Computed values

| compound | symmetry | functional | result |
|---|---|---|---|
| Hf2ON2 | P1 | r2SCAN | hole effective mass along a direction 23° from [011] 2.2 m_e; hole effective mass along a direction 25° from [110] 2.9 m_e; hole effective mass along a direction 9° from [1−11] 4.0 m_e |
| CaCs4Cl6 | R-3c | r2SCAN+rVV10 | valence-band hole effective mass within the ab plane 15 m_e; effective hole mass along the crystallographic c axis 22 m_e |
| DyPN2 | Pmmn | r2SCAN | effective hole mass along the crystallographic c axis 0.33 m_e; hole effective mass along the b axis 1.5 m_e; hole eff. mass (a direction) 1.6 m_e |
| KMn2SnBr8 | P-3 | r2SCAN+U+rVV10 | valence-band hole effective mass within the ab plane 9.9 m_e; effective hole mass along the crystallographic c axis 3.1 m_e |
| AlLiH4 | I4_1/a | r2SCAN+rVV10 | valence-band hole effective mass within the ab plane 2.0 m_e; effective hole mass along the crystallographic c axis 8.6 m_e |
| Dy3NSe3 | Pnma | r2SCAN | effective hole mass along the crystallographic c axis 0.59 m_e; hole eff. mass (a direction) 1.1 m_e; hole effective mass along the b axis 1.6 m_e |
| CuSeO4 | C2/c | r2SCAN | mh at 3° to the (001) plane normal 1.6 m_e; hole effective mass at 3° from the a axis 4.1 m_e; hole effective mass along the b axis 4.5 m_e |
| Ag2Y2Te3Se | Cm | r2SCAN+rVV10 | hole effective mass along the b axis 0.37 m_e; mh at 7° to the (001) plane normal 0.40 m_e; hole effective mass at 7° from the a axis 0.54 m_e |
| PtNa2Cl2F4 | C2/m | r2SCAN | mh at 25° to the (001) plane normal 0.85 m_e; hole effective mass along the b axis 3.4 m_e |
| Ag3KCl4 | I-42m | r2SCAN+rVV10 | valence-band hole effective mass within the ab plane 0.76 m_e; effective hole mass along the crystallographic c axis 8.3 m_e |
| AmAg3F7 | Cm | r2SCAN | hole effective mass along the b axis 5.7 m_e; hole effective mass at 16° from the c axis 6.8 m_e; hole effective mass at 16° from the normal to the bc plane 19 m_e |
| Ni5Na3O10 | P-1 | r2SCAN+U | hole effective mass along a direction 24° from [110] 15 m_e; hole effective mass along a direction 10° from [1−1−1] 36 m_e |
| LiRb2PS4 | P-1 | r2SCAN+rVV10 | hole effective mass at 7° from the a axis 2.3 m_e; mh* (4° from b*) 4.2 m_e; mh at 19° to the (001) plane normal 7.4 m_e |
| Fr2NaAlP2 | Ibam | r2SCAN+rVV10 | effective hole mass along the crystallographic c axis 1.5 m_e; hole eff. mass (a direction) 1.6 m_e; hole effective mass along the b axis 14 m_e |
| RbAg2PS4 | I-42m | r2SCAN+rVV10 | valence-band hole effective mass within the ab plane 0.59 m_e; effective hole mass along the crystallographic c axis 0.64 m_e |
| Ba2CoTiO6 | C2/m | r2SCAN+U | hole effective mass along the b axis 3.8 m_e; hole effective mass at 4° from the a axis 4.6 m_e; mh at 4° to the (001) plane normal 7.1 m_e |
| In2PbBaBr6 | R3 | r2SCAN+rVV10 | valence-band hole effective mass within the ab plane 1.7 m_e; effective hole mass along the crystallographic c axis 2.3 m_e |
| Lu2Ba3O5F2 | I4/mmm | r2SCAN | valence-band hole effective mass within the ab plane 1.1 m_e |
| Mn2AgK3Cl8 | P-3m1 | r2SCAN+U+rVV10 | valence-band hole effective mass within the ab plane 1.9 m_e |
| α-Mo2HfO8 | - | r2SCAN+rVV10 | valence-band hole effective mass within the ab plane 5.5 m_e; effective hole mass along the crystallographic c axis 16 m_e |
| LaMgAuP2 | P3m1 | r2SCAN | valence-band hole effective mass within the ab plane 0.31 m_e; effective hole mass along the crystallographic c axis 0.70 m_e |
| Re2RuBa4O12 | R-3m | r2SCAN | valence-band hole effective mass within the ab plane 1.3 m_e |
| CrAcGeO6 | P-31c | r2SCAN+U | valence-band hole effective mass within the ab plane 4.0 m_e; effective hole mass along the crystallographic c axis 9.7 m_e |
| Co2TiHfSb2 | Pm | r2SCAN | hole eff. mass (a direction) 1.2 m_e; hole effective mass along the b axis 1.4 m_e; effective mass of holes along c* 1.9 m_e |
| Pt3Ba2O8 | C2/m | r2SCAN | hole effective mass at 13° from the a axis 1.3 m_e; hole effective mass along the b axis 3.6 m_e; mh at 13° to the (001) plane normal 4.0 m_e |
| C5H9GdN2O8 | C222_1 | r2SCAN+rVV10 | effective hole mass along the crystallographic c axis 4.5 m_e; hole effective mass along the b axis 19 m_e; hole eff. mass (a direction) 27 m_e |
| hcp Kr | - | r2SCAN+rVV10 | valence-band hole effective mass within the ab plane 5.3 m_e; effective hole mass along the crystallographic c axis 4.8 m_e |
| Pd2FrF5 | Imma | r2SCAN | hole eff. mass (a direction) 0.54 m_e; effective hole mass along the crystallographic c axis 14 m_e; hole effective mass along the b axis 22 m_e |
| Li3HF2 | P3m1 | r2SCAN | valence-band hole effective mass within the ab plane 1.4 m_e |
| C8H16CuIN4S2 | C2/c | r2SCAN+rVV10 | hole effective mass along the b axis 3.3 m_e; hole effective mass along a direction 12° from [101] 32 m_e |
| VOF2 | P1 | r2SCAN+U | hole effective mass along the b axis 2.3 m_e |
| Hg3USe2Cl6 | C2/m | r2SCAN+rVV10 | mh at 11° to the (001) plane normal 29 m_e; hole effective mass along the b axis 36 m_e |